DFT results

crystal & space group & functional & remark & result \\
\hline
Mg$_2$Te$_2$O$_7$ & Cm & r2SCAN & elastically unstable & crystallographic density D$_x$ 4.76 g/cm³ \\
HfTi$_2$Ir$_9$ & P$\bar{3}$m1 & r2SCAN & - & crystallographic density D$_x$ 18.89 g/cm³; ⟨d$_{NN}$⟩ 2.724 Å; cell parameter a 5.498 Å; unit-cell edge length c 6.729 Å; average bond length from Ti to its 12 closest atoms 2.740 Å; average bond length from Hf to its 12 closest atoms 2.765 Å \\
HfZr4N6 & C2/m & r2SCAN & - & crystallographic density D$_x$ 7.40 g/cm³; formation energy ΔE$_{cp}$ relative to the most competing phases 28 meV per atom; cohesive energy 7.11 eV atom⁻¹; total density of states (TDOS) at E$_F$ 0.24 per eV per atom \\
Y$_4$Ta$_3$NbO$_{16}$ & C2 & r2SCAN & - & crystallographic density D$_x$ 7.026 g/cm³; ⟨d$_{NN}$⟩ 1.976 Å; cell parameter a 10.24 Å; unit-cell edge length b 10.91 Å; unit-cell edge length c 6.959 Å; cell angle beta (conventional cell) 130.7 deg \\